V4CoB2Ge (I4/mcm) by DFT (PBE) -> conventional cell volume (32 atoms) 355.8 Å³, volume per atom 11.12 Å³
CuTaO3 (R-3c) by hybrid DFT (HSE06) -> cell volume V (hexagonal axes, Z = 6) 331.4 Å³
CsRbGeCl4 (I4mm) by HISS -> volume of the conventional unit cell 464.9 Å³, number of atoms in the cell 14, volume per atom 33.21 Å³
Pd8GeSi7 (Pm) by DFT (PBEsol) -> unit cell volume 235.2 Å³, number of atoms in the cell 16
SnSSe (Pc, monoclinic) by DFT (PBEsol) -> unit cell volume (Z = 4) 349.9 Å³
Ca2LaInS4 (P2/m, monoclinic) by r2SCAN0 -> volume of the conventional unit cell 204.8 Å³, number of formula units Z 1
NiGeO3 (R3c) by r2SCAN+U -> cell volume V (hexagonal axes, Z = 6) 283.5 Å³, volume per atom 9.450 Å³
Tl2BaHgF6 (R-3, rhombohedral) by DFT (PBEsol) -> conventional cell volume (hexagonal axes, Z = 3) 615.0 Å³
Mg5MnV2O8 (I2_12_12_1, orthorhombic) by r2SCAN+U -> unit cell volume (64 atoms) 621.4 Å³
KRbPt2F12 (R-3m, rhombohedral) by DFT (PBEsol) -> unit-cell volume (hexagonal axes) 756.6 Å³, number of formula units Z 3
Ir2PtBe4 (I4/mmm, tetragonal) by r2SCAN+rVV10 -> volume of the unit cell 147.0 Å³, number of formula units Z 2
NaLiF2 (Fd-3m, cubic) by DFT (r2SCAN) -> cell volume V (64 atoms) 641.3 Å³